crystal, symmetry, method, result
W₂O₃IBr₃, Cm, rev-vdW-DF2, cell volume 854.2 Å³; number of formula units Z 4
NaAuCdSiS₂Se₂, P1, PET-MAD-S 1.6 (machine-learned potential), unit cell volume (Z = 1) 195.4 Å³
Ir₃O₆(O₂), P2₁/c, DFT (r2SCAN), cell volume 239.1 Å³; number of formula units Z 2
KSnAs, P6₃mc, DFT-LDA, unit cell volume 176.6 Å³; number of formula units Z 2
ZnIn2Se4, I-4, DFT (r2SCAN), unit cell volume (14 atoms) 384.7 Å³
HgMg₂S₂Te, P3m1, vdW-DF3-opt1, volume of the unit cell (12 atoms) 319.2 Å³; volume per atom 26.60 Å³
Ag₈CrSn₃Te₄S₈, Fmm2, r2SCAN+rVV10, volume of the conventional unit cell (Z = 4) 2492 Å³
Ti2CoAl3, P4mm, MACE-MPA-0 (machine-learned potential), cell volume 88.85 Å³; number of formula units Z 1
K₆Be₄O(CO₃)₆, R3̄, DFT (r2SCAN), unit-cell volume (hexagonal axes) 2965 Å³; number of formula units Z 6
Cu2HgBr4, I-42m, DFT (r2SCAN), cell volume (14 atoms) 385.8 Å³; volume per atom 27.56 Å³
K₂Co(C₂O₄)₂·6H₂O, P2₁/c, r2SCAN+U+rVV10, cell volume V (66 atoms) 658.0 Å³
Ti2N2O, C2/m, DFT (r2SCAN), unit cell volume (20 atoms) 217.7 Å³; volume per atom 10.88 Å³
Al4ZrTiO10, Amm2, MACE-MPA-0 (machine-learned potential), volume of the conventional unit cell 352.9 Å³; number of atoms in the cell 32; volume per atom 11.03 Å³
Y₃ZrRh₄, P4/mmm, DFT (r2SCAN), volume of the unit cell 155.5 Å³; number of atoms in the cell 8
Ca₄P₂O, I4/mmm, PET-OMAD-S (machine-learned potential), cell volume V (Z = 2) 295.0 Å³
LiMnB₄, P6/mmm, DFT (PBE), unit-cell volume 50.10 Å³; number of formula units Z 1
Nb₂CuGe, P4/mmm, DFT-LDA, unit cell volume 59.64 Å³; number of atoms in the cell 4
Y₅Ge₂Sb₂, Cmce, r2SCAN+rVV10, cell volume V (36 atoms) 945.0 Å³
LaPtSb2, P4/nmm, DFT (r2SCAN), unit-cell volume (Z = 2) 209.1 Å³; volume per atom 26.14 Å³
TaPt, P4/mmm, MS0, cell volume V (Z = 1) 31.38 Å³
rocksalt strontium selenide, Fm3̄m, DFT (PBE), unit cell volume 250.4 Å³; number of atoms in the cell 8
alpha-platinum dioxide, P3̄m1, r2SCAN+D3(BJ), unit cell volume (3 atoms) 34.50 Å³
BaRu₂SiP, I4mm, DFT (PBEsol), unit cell volume 192.8 Å³; number of formula units Z 2; volume per atom 19.28 Å³
ScY2AlO6, R3, DFT (PBE), "cell volume (hexagonal axes, Z = 3) 371.4 Å³; volume per atom 12.38 Å³"